Simulation summary

formula  space group  theory  result
Ca2AgAu3Ge2S8  P2  r²SCAN  volume of the conventional unit cell (16 atoms) 378.0 Å³; volume per atom 23.63 Å³
ZrNiAuSi2  I-4m2, tetragonal  PET-OMat-S (machine-learned potential)  volume of the conventional unit cell (10 atoms) 154.8 Å³
MgNi4Zn8  I4/mmm  r²SCAN  volume of the conventional unit cell (Z = 2) 347.9 Å³
Ni6InPdSn3Sb  Pmm2, orthorhombic  PBEsol  volume of the conventional unit cell (12 atoms) 195.5 Å³; volume per atom 16.29 Å³
BaO2  Cmcm, orthorhombic  PBE  volume of the conventional unit cell (Z = 4) 258.8 Å³
orthorhombic BeSiN2  Pna21  OFR2  volume of the conventional unit cell 134.7 Å³; number of formula units Z 4; volume per atom 8.420 Å³
84R-SiC  R3m  r²SCAN+SOC  volume of the conventional unit cell (hexagonal axes, 168 atoms) 1736 Å³
Ni4Pd  Cm, monoclinic  r²SCAN+rVV10  volume of the conventional unit cell (30 atoms) 341.1 Å³
B4C  Cmc2_1, orthorhombic  r²SCAN  volume of the conventional unit cell (Z = 12) 433.8 Å³
RbC8  P6/mmm  LDA  volume of the conventional unit cell (9 atoms) 114.8 Å³
Co3FeSi4  R3  PBEsol  volume of the conventional unit cell (hexagonal axes) 254.8 Å³; number of formula units Z 3; volume per atom 10.62 Å³
AgAuCuZn  Pmmm, orthorhombic  PBEsol  volume of the conventional unit cell (4 atoms) 58.57 Å³; volume per atom 14.64 Å³